With r2SCAN meta-GGA, we obtain for CsCl-type RhYb a DOS at the Fermi level of 1.82 per eV per atom. With r2SCAN meta-GGA, we obtain for Sr2NiAuAs2 (space group P-6m2) a DOS at the Fermi level of 0.39 per eV per atom. With r2SCAN meta-GGA, we obtain for tetragonal Cu2As (copper arsenide) (space group P4/nmm) a DOS at the Fermi level of 0.32 per eV per atom. Calculations on hexagonal YNb2B6 (yttrium niobium boride) (space group P6/mmm) with r2SCAN meta-GGA yield a DOS at the Fermi level of 0.23 per eV per atom.